At the vdW-DF3-opt1 level, cubic NbC (+1.8% shear strain between [110] and [001]) shows a DOS near EF (about ±0.2 eV) of 0.369 states/eV per atom, a mean Fermi velocity ⟨vF⟩ of 7.954 10⁵ m/s, an energy relative to the unstrained structure of 1.828 meV atom⁻¹ and a σ_shear of 3.045 GPa. According to LAK, Pb₃MgSe₄ (lead magnesium selenide) (I4/mmm, No. 139) has a conduction-band effective mass of 0.24 m₀. At the DFT (r2SCAN) level, Sc₃Zr intermetallic (P4/mmm, No. 123) shows a bulk modulus B0 of 61 GPa. According to DFT (r2SCAN), Ca₂B₂O₅ (P2₁/c, No. 14) (at 600 K) has a cubic anharmonic force as a percentage of the harmonic force at classical thermal displacements of 19, a percent of heat-carrying phonon scattering due to four-phonon processes of 25 and a percent of lattice heat conduction due to interband phonon tunneling of 35.